First-principles data

At the DFT-r2SCAN level, La2Pd15Au2 (R-3m, #166) shows a real dielectric function ε1(633 nm) of -2.7 and a dielectric loss factor ε″ at 633 nm wavelength of 19. According to DFT-r2SCAN, Sc2Zr8O19 (P-4m2) has a modulus of rigidity (G) of 83.9 GPa, an elastic modulus of 222 GPa, a Poisson ratio of 0.32, a density of 5.66 g/cc, a hydrostatic bulk modulus of 203 GPa and a universal elastic anisotropy index of 2.2. According to r2SCAN with HSE06 band edges, O on F's site in CaF2 (Fm-3m) (in the growth that favours it most) has an E_form at the VBM (q = +3) of -0.65 eV, an E_form at the VBM (q = +1) of -0.22 eV, an E_form at the VBM (q = 0) of 1.66 eV and an E_form at the VBM (q = -1) of 5.82 eV. At the r2SCAN+U level, LiTaMo2O6 (R3, #146) shows an E(VB) − E(VB−1) in the spin channel of the valence-band maximum of 0.05 eV.